DFT (PBEsol) gives NbTaIr6 in P-6m2 a volume of the conventional unit cell of 117.2 Å³ and a number of formula units Z of 1. optB86b-vdW predicts that t-BaSnF4 has a volume of the conventional unit cell of 206.2 Å³, a number of atoms in the cell of 12 and a volume per atom of 17.18 Å³.